- La2NiGa6 (space group Fm-3m), (111) surface, 10.2 Å film: r²SCAN density of states within about 0.2 eV of the Fermi energy 0.515 states/eV per atom
- V$_{3}$Nb$_{5}$ (space group P4/mmm, no. 123), at the lattice parameters of V$_{3}$Mo$_{5}$: OFR2 density of states within about 0.2 eV of the Fermi energy 1.464 states/eV per atom
- Sc2HfWO (space group P4/mmm): r²SCAN+SOC density of states within about 0.2 eV of the Fermi energy 0.530 states/eV per atom
- bismuth dioxide (space group I4$_{1}$/amd, no. 141): WC density of states within about 0.2 eV of the Fermi energy 0.272 states/eV per atom
- CaZn$_{2}$Ge$_{2}$ (space group C2/m, no. 12), at the lattice parameters of SrZn$_{2}$Ge$_{2}$: HSE12s density of states within about 0.2 eV of the Fermi energy 0.103 states/eV per atom
- hexagonal vanadium disilicide, ε_[0001] = -2%, uniaxial: MVS density of states within about 0.2 eV of the Fermi energy 0.464 states/eV per atom
- ordered Sn$_{0.25}$Ge$_{0.75}$ (space group P2/m, no. 10): r²SCAN+rVV10 density of states within about 0.2 eV of the Fermi energy 0.045 states/eV per atom
- NbNiPt (space group C2/c, no. 15), biaxial ε$_{∥}$ = +4.5%, (001) plane: r²SCAN+SOC density of states within about 0.2 eV of the Fermi energy 0.693 states/eV per atom
- La$_{3}$CaMg$_{2}$ (space group P4/mmm, no. 123): LDA density of states within about 0.2 eV of the Fermi energy 1.014 states/eV per atom
- Fe2Ir (space group C2/m): LDA density of states within about 0.2 eV of the Fermi energy 1.030 states/eV per atom, near-E$_{F}$ spin polarization -6.08 %, highest spin magnetic moment among all atomic sites 2.633 μ_B
- TiMo8 (space group C2/m), (010) surface, 6.6 Å film: HSE density of states within about 0.2 eV of the Fermi energy 0.766 states/eV per atom
- NbCoSi$_{2}$ (space group P4/nmm, no. 129): PBEsol+SOC density of states within about 0.2 eV of the Fermi energy 0.528 states/eV per atom
- MgTi$_{2}$Pt$_{2}$ (space group P4/mbm, no. 127), (100) facet, thickness t = 11.3 Å: r²SCAN+SOC density of states within about 0.2 eV of the Fermi energy 0.934 states/eV per atom
- Zr$_{3}$RhGa$_{5}$ (space group P$\bar{6}$2m, no. 189), (10$\bar{1}$0) facet, thickness t = 11.4 Å: GGA-PBEsol density of states within about 0.2 eV of the Fermi energy 0.322 states/eV per atom
- TiW3 (space group Immm): HSE density of states within about 0.2 eV of the Fermi energy 0.616 states/eV per atom, mean Fermi velocity ⟨v$_{F}$⟩ 4.856 10⁵ m/s
- SrZnSn$_{3}$ (space group I4mm, no. 107): rev-vdW-DF2 density of states within about 0.2 eV of the Fermi energy 0.411 states/eV per atom
- Pb2SnZnTe4 (space group P4/mmm): HSE density of states within about 0.2 eV of the Fermi energy 0.064 states/eV per atom
- YZn$_{3}$ (space group Pnma, no. 62), (001) facet, thickness t = 9.9 Å: HSE density of states within about 0.2 eV of the Fermi energy 0.521 states/eV per atom
- HfSnS$_{3}$Te (space group P3m1, no. 156): rev-vdW-DF2 density of states within about 0.2 eV of the Fermi energy 0.233 states/eV per atom
- RhCuAl$_{2}$ (space group Pmmm, no. 47), at the lattice parameters of AgCuAl$_{2}$: GAM density of states within about 0.2 eV of the Fermi energy 0.379 states/eV per atom, mean Fermi velocity ⟨v$_{F}$⟩ 6.839 10⁵ m/s
- FeGaZn (space group Pmmm, no. 47): r²SCAN density of states within about 0.2 eV of the Fermi energy 0.385 states/eV per atom, mean Fermi velocity ⟨v$_{F}$⟩ 6.378 10⁵ m/s, near-E$_{F}$ spin polarization -18.03 %, highest spin magnetic moment among all atomic sites 2.233 μ_B
- magnesium hafnium bismuth oxide Mg2HfBiO6 (space group R3), under biaxial strain of -1.2% in the (0001) plane: r²SCAN density of states within about 0.2 eV of the Fermi energy 0.482 states/eV per atom, energy relative to the unstrained structure 3.611 meV/atom, ⟨σ$_{∥}$⟩ (tension positive) -3.854 GPa
- ZrTaC$_{2}$ (space group C2/m, no. 12): r²SCAN density of states within about 0.2 eV of the Fermi energy 0.259 states/eV per atom
- RhCo (space group Pm$\bar{3}$m, no. 221): vdW-DF-cx density of states within about 0.2 eV of the Fermi energy 1.737 states/eV per atom, mean Fermi velocity ⟨v$_{F}$⟩ 2.771 10⁵ m/s, near-E$_{F}$ spin polarization -52.03 %, highest spin magnetic moment among all atomic sites 1.977 μ_B